ScSb$_3$S$_6$ in R$\bar{3}$ / r²SCAN+rVV10 / cell volume per atom: 25.7 Å³ per atom
SrPuO$_4$ in C2/m / r²SCAN+U / cell volume per atom: 13.7 Å³ per atom
Sr$_2$CdI$_6$ in P$\bar{3}$1m / r²SCAN+D4 / cell volume per atom: 43.5 Å³ per atom
NaDyO$_2$ in I4$_1$/amd / r2SCAN / cell volume per atom: 13.5 Å³ per atom
LaRuCoAs2 in I-4m2 / LDA / cell volume per atom: 17.5 Å³ per atom
CsK$_2$InBr$_6$ in R3 / r²SCAN+rVV10 / cell volume per atom: 38.8 Å³ per atom
MgIn2Se2Te2 in C2 / MACE-MPA-0 (machine-learned potential) / cell volume per atom: 33.4 Å³ per atom
Ba$_3$PdAg$_3$ in C2/m / r2SCAN / cell volume per atom: 32.6 Å³ per atom
ordered Sc$_2$P$_{0.5}$As$_{0.5}$Bi in P2/m / PBEsol / cell volume per atom: 22.3 Å³ per atom
MgAg2ZnGa in P3m1 / r2SCAN / cell volume per atom: 18.3 Å³ per atom
Cd$_2$LaNi in Cmcm, uniaxially strained by -0.75% along [010] / SevenNet-l3i5 (machine-learned potential) / cell volume per atom: 22.4 Å³ per atom
HfZrTiNi$_4$AsP$_3$ in Pm / PBEsol / cell volume per atom: 14.1 Å³ per atom
C10H12N2O10S2Zn in P21/c / r²SCAN+rVV10 / cell volume per atom: 9.7 Å³ per atom
Al$_2$SeSBr$_2$ in P$\bar{1}$ / rVV10 (remark: doubtful: it relaxed to a cell whose proportions differ from the given one's by over 8%) / cell volume per atom: 27.3 Å³ per atom
Ti$_4$TaCo$_3$ in P4/mmm, uniaxially strained by +0.8% along [110] / r2SCAN / cell volume per atom: 14.0 Å³ per atom
La3Te2S in P-3m1, at 4 GPa / SCAN+rVV10 / cell volume per atom: 29.1 Å³ per atom
ordered In$_{0.5}$Ga$_{0.5}$As$_{0.25}$P$_{0.5}$Sb$_{0.25}$ in P2, at 2 GPa / r2SCAN / cell volume per atom: 24.9 Å³ per atom
MnGe$_3$Cl$_8$ in P1 / r²SCAN+U+rVV10 / cell volume per atom: 25.8 Å³ per atom
Pb$_5$SnTe$_6$ in C2/m / r²SCAN+rVV10 / cell volume per atom: 33.8 Å³ per atom
YbPtIn in P-62m / r2SCAN / cell volume per atom: 21.6 Å³ per atom
ordered K$_{0.6}$Na$_{0.4}$I in Immm / r²SCAN+rVV10 / cell volume per atom: 38.9 Å³ per atom
ZrNiAuAl in P$\bar{3}$m1 / r2SCAN / cell volume per atom: 16.5 Å³ per atom
KScSSe in P3m1 / PET-OMat-S (machine-learned potential) / cell volume per atom: 27.2 Å³ per atom
C$_{32}$H$_{26}$CoF$_6$N$_4$O$_6$ in P$\bar{1}$ / r²SCAN+rVV10 / cell volume per atom: 9.6 Å³ per atom